Computed values

- SrNi2B2N [I4/mmm]: DFT (r2SCAN) unit cell volume 134.5 Å³, number of formula units Z 2